Crystal, Space group, Functional, Highest mode slope [cm-1/GPa], Highest mode Gruneisen parameter, Least Gruneisen parameter of modes from 50 cm-1, Bulk modulus [GPa]
AgAlSiTe₄, I4̄, r²SCAN+rVV10, 8.4, 0.81, 0.0, 35